Computed values

Task: estimate the PET-OMAD-S (machine-learned potential) result for ordered SiSe1.5S0.5 (space group C2).
Answer: unit cell volume 293.8 Å³ and number of atoms in the cell 12